PtCa5Ge2 (#140) / r2SCAN meta-GGA / ΔE_hull 83 meV/atom / cohesive energy (E_coh) 3.70 eV/atom / DOS(EF) 0.30 per eV per atom / bare linear specific-heat coefficient γb 5.68 mJ/(mol K²) / density 4.23 g/cc / energy of formation including the spin-orbit interaction -0.703 eV/atom